First-principles data

formula & space group & method & calculated onset above band gap [eV] & onset of direct absorption at 10 per μm [eV] & direct absorption at 589 nm [per μm] & efficiency of an ideal solar cell 0.5 μm thick by direct absorption [%] \\
\hline
AgRbCsAs & #11 & r²SCAN+rVV10 shifted to the HSE06 gap & 0.21 & 2.43 & 1.4 & 22.1 \\